Computed values

| Formula | Space group | Functional | Unscreened plasma energy of the conduction electrons [eV] | Smallest principal value of unscreened ħω_p [eV] | Lowest plasmon energy [eV] | Q_LSP (−ε′/ε″) at 633 nm | Solar absorptance of an opaque sample [%] | Light transmittance τv of a 10 nm layer [%] |
|---|---|---|---|---|---|---|---|---|
| GaAgMg14 | Amm2 | DFT (r2SCAN) | 5.48 | 5.28 | 11.04 | 3.3 | 11 | 23 |